Nb2Cr2C3 (C2/m) by r²SCAN -> mean Bader charge (Nb) 1.58 e, mean Bader charge (Cr) 1.02 e, mean Bader charge (C) -1.73 e
C30H30N6O4 (P-1, no. 2) by r2SCAN+rVV10 -> mean Bader charge (C) 0.29 e, mean Bader charge (H) 0.12 e, mean Bader charge (O) -1.15 e, mean Bader charge (N) -1.27 e
Cs4AmO4 (C2/m, no. 12) by r²SCAN -> mean Bader charge (Cs) 0.76 e, mean Bader charge (Am) 2.23 e, mean Bader charge (O) -1.31 e
Y4ZnC2S (P-6m2, no. 187) by r²SCAN -> mean Bader charge (Y) 1.79 e, mean Bader charge (Zn) -1.09 e, mean Bader charge (C) -2.30 e, mean Bader charge (S) -1.46 e
Sr5PdAu2 (I4/mcm, no. 140) by r²SCAN -> mean Bader charge (Sr) 1.19 e, mean Bader charge (Pd) -2.40 e, mean Bader charge (Au) -1.70 e
Ba6Sb2PCl3 (C2/m, no. 12) by r2SCAN+rVV10 -> mean Bader charge (Ba) 1.37 e, mean Bader charge (Sb) -1.83 e, mean Bader charge (P) -1.90 e, mean Bader charge (Cl) -0.89 e
ZrCuP (I4/mmm) by r²SCAN -> mean Bader charge (Zr) 1.54 e, mean Bader charge (Cu) -0.01 e, mean Bader charge (P) -1.54 e
HfMnSi (P4/nmm, no. 129) by r²SCAN -> mean Bader charge (Hf) 1.42 e, mean Bader charge (Mn) 0.10 e, mean Bader charge (Si) -1.52 e
Rh2AgSn2 (P4/mbm, no. 127) by r²SCAN -> mean Bader charge (Rh) -0.68 e, mean Bader charge (Ag) 0.04 e, mean Bader charge (Sn) 0.67 e
BaIrGa3 (P-1, no. 2) by r²SCAN -> mean Bader charge (Ba) 1.26 e, mean Bader charge (Ir) -1.42 e, mean Bader charge (Ga) 0.06 e
C15H14FNO4 (Pc, no. 7) by r2SCAN+rVV10 -> mean Bader charge (C) 0.38 e, mean Bader charge (H) 0.07 e, mean Bader charge (O) -1.20 e, mean Bader charge (N) -1.29 e, mean Bader charge (F) -0.69 e
IrBr3 (C2/m, no. 12) by r2SCAN+rVV10 -> mean Bader charge (Ir) 0.68 e, mean Bader charge (Br) -0.23 e
Cr2NiPt9 (P4/mmm, no. 123) by r²SCAN -> mean Bader charge (Cr) 1.20 e, mean Bader charge (Ni) 0.53 e, mean Bader charge (Pt) -0.33 e
Pd5Pt5Al2 (C2/m, no. 12) by r²SCAN -> mean Bader charge (Pd) -0.19 e, mean Bader charge (Pt) -0.66 e, mean Bader charge (Al) 2.13 e
InSbSe (Cm) by r2SCAN+rVV10 -> mean Bader charge (In) 0.84 e, mean Bader charge (Sb) -0.05 e, mean Bader charge (Se) -0.79 e
CaMgIn4 (Immm) by r²SCAN -> mean Bader charge (Ca) 1.36 e, mean Bader charge (Mg) 1.40 e, mean Bader charge (In) -0.69 e